Calculated properties

CuBa2NaH6 (No. 225) by r2SCAN shifted to the HSE06 gap → α at 589 nm (direct transitions only) 5.2 per μm, ideal solar conversion efficiency of a 0.5 micron thick PV cell without phonon-assisted absorption 25.2 %
InPdThLi (No. 216) by r2SCAN shifted to the HSE06 gap → α at 589 nm (direct transitions only) 75 per μm, ideal solar conversion efficiency of a 0.5 micron thick PV cell without phonon-assisted absorption 13.0 %
Bi3LaSr3 (No. 198) by r2SCAN+rVV10 shifted to the HSE06 gap → α at 589 nm (direct transitions only) 37 per μm, ideal solar conversion efficiency of a 0.5 micron thick PV cell without phonon-assisted absorption 32.0 %